DFT results

Q: What does a learned potential, harmonic, at constant volume, on a structure that the potential relaxed and DFT didn't give for triclinic Sr4Ni11O25 [No. 2] (element: Ni)?
A: The constant-volume heat capacity C_V at 298 K (MLIP, harmonic approximation) is 708 J/(mol K).

In experiments on LiBH4 (Pnma), the heat capacity is 82.6 J/(mol K) (298 K).
Task: estimate the a learned potential, harmonic, at constant volume, on a structure that the potential relaxed and DFT didn't result for cubic lithium borohydride (LiBH4) [No. 198].
Answer: constant-volume heat capacity C_V at 298 K (MLIP, harmonic approximation) 69.6 J/(mol K)

Q: What does a learned potential, harmonic, at constant volume, on a structure that the potential relaxed and DFT didn't give for monoclinic KNaSi8 [No. 10]?
A: The constant-volume heat capacity C_V at 298 K (MLIP, harmonic approximation) is 209 J/(mol K).

Task: estimate the a learned potential, harmonic, at constant volume, on a structure that the potential relaxed and DFT didn't result for CsSrTaO4 [P4/nmm].
Answer: constant-volume heat capacity C_V at 298 K (MLIP, harmonic approximation) 144.2 J/(mol K)